At the HSE06 level, Rb2LiCl3 (space group Cmcm) shows a computed Eg (direct) of 6.58 eV. According to r2SCAN, NdZnSbO (space group P4/nmm, tetragonal) (temperature: 600, doping: 20) (remark: 4f levels left out) has a two-signed S(600 K) of 0 μV K⁻¹ and a p-type power factor along the optimal axis relative to the polycrystalline average of 1.49. According to PBE+D3, the neutral phosphorus vacancy in In2Al2As3P (space group Fmm2, orthorhombic) (40-atom cell, chemical potentials of the pure elements) (remark: doubtful: it includes the strain energy of another functional's geometry) has an energy of formation of 3.17 eV. According to r²SCAN+rVV10, Rb4Au3Br (space group Im-3m, cubic) has a computed EP at the smallest direct gap of 6.76 eV and a computed optical absorption edge minus bandgap of 0.03 eV. According to r2SCAN, AcNi (space group Cmcm) has a ρ_calc of 9.05 g/cm3, an energy above the convex hull of competing phases of 38 meV per atom, an E_coh per atom of 4.28 eV atom⁻¹ and a DOS at EF of 0.82 per eV per atom. At the PBEsol level, Zn5SSe2Te2 (space group Imm2) (-0.8% uniaxial strain along [100]) shows a harmonic average of the effective mass of holes over crystal directions of 0.215 m0, a ΔE vs. the undeformed cell of 0.422 meV per atom and an applied uniaxial stress (σ > 0 for tension) of -0.615 GPa. According to r²SCAN+U, Rb2NiPdF6 (space group R-3m, rhombohedral) has an E_f of -2.40 eV atom⁻¹. At the PBEsol level, SnW3O8 (space group Immm, orthorhombic) (remark: doubtful: the cell and its end members may not have kept one structure) shows a mixing enthalpy with respect to P42/mnm SnO2 and P42/mnm WO2 of 104.8 meV per atom. At the r²SCAN+rVV10 level, TiO(C2O4) (space group Imm2) shows a ρ_calc of 2.50 g/cm3, an energy above the convex hull of competing phases of 182 meV per atom and an E_coh per atom of 6.19 eV atom⁻¹. At the PBEsol level, MgHf2O5 (space group Cmcm, orthorhombic) (uniaxially strained by +1.5% along [001]) shows an effective mass of electrons of 0.47 m0. According to r2SCAN, BaCe2CoS5 (space group I4/mcm, tetragonal) has a ρ_calc of 5.01 g/cm3, an energy above the convex hull of competing phases of -4 meV per atom and an E_coh per atom of 5.30 eV atom⁻¹. According to MACE-MPA-0 (machine-learned potential), β-Ga2O3(110) surface (d_slab = 12.0 Å) (remark: doubtful: the cells may differ in a second way, such as a distortion that only some of them made, so their differences needn't come from the stated change) has a surface energy of 1.36 J m⁻². According to r2SCAN, Mg2OsH6 (space group P-3m1) has a net magnetic moment μ of 0.00 μB per atom. Experiment gives NbOCl2 (C2) a formation enthalpy of -2.005 eV/atom (298 K). At the r²SCAN+rVV10 level, NbOCl2 (space group C2) shows an E_f of -2.13 eV atom⁻¹. According to r²SCAN+U, K2NiMnCl6 (space group P21/c, monoclinic) has a ρ_calc of 2.85 g/cm3 and an energy above the convex hull of competing phases of 22 meV per atom. At the PBE level, K2MoTe4 (space group I-42m, tetragonal) shows a computed isolated monolayer bandgap of 1.11 eV. As measured, B2O3 (amorphous) has an optical gap of 7.2 eV. According to r2SCAN, B2O3 (space group P32) has a computed VBM–CBM gap of 9.26 eV. According to r²SCAN+rVV10, In2TeSeCl2 (space group Cm, monoclinic) has a static dielectric constant κ of 10.0. According to r2SCAN, KY2CuS4 (space group Cmcm, orthorhombic) has a net magnetic moment μ of 0.00 μB per atom. At the PBEsol with the coupling to phonons level, Nb3ReOs2 (space group P-3m1, trigonal) shows a linear specific heat coefficient of 32.65 mJ/(mol K²). Experiment gives MoB2 (phase not stated) a formation enthalpy of -23 kcal/mol, or -0.332 eV/atom (298 K). According to r2SCAN, beta-MoB2 has an E_f of -0.45 eV atom⁻¹. At the PET-OMAD-S (machine-learned potential) level, Cd2HgS3 (space group P3m1) (+1% biaxial strain in the (0001) plane) shows a ΔE vs. the undeformed cell of 1.427 meV per atom and a mean biaxial stress (tension positive) of 0.931 GPa. According to PBEsol, BeZn2S2Se (space group P3m1, trigonal) (-1.5% (0001) biaxial strain) has a strain along the (0001) plane normal of 0.881 %. According to r2SCAN, NbNiPd (space group Imm2, orthorhombic) has a ρ_calc of 10.00 g/cm3, an energy above the convex hull of competing phases of 60 meV per atom, an E_coh per atom of 5.35 eV atom⁻¹ and a DOS at EF of 0.66 per eV per atom.